Hf1 N6 Ta4 W1 [P3] | a learned potential, harmonic, at constant volume, without any electrons' part, on a structure that the potential relaxed and DFT didn't | harmonic heat capacity at 298 K by a learned potential: 216 J/(mol K)
Cu3 In1 O6 Rh2 [C2/m] | PET-OMAD-S (machine-learned potential) | mean linear thermal expansion coefficient at 300 K: 3.481 10⁻⁶/K | mean Grüneisen parameter at 300 K: 0.579 | heat capacity at constant pressure at 300 K: 231.5 J/(mol K) | entropy at 298.15 K: 260.8 J/(mol K)
SrNb2Ir2 [I4/mmm] | PBEsol+DMFT | electronic heat capacity coefficient γ: 7.485 mJ/(mol K²)
V6Al2C [Immm] | PBEsol+DMFT | electronic heat capacity coefficient γ: 17.217 mJ/(mol K²)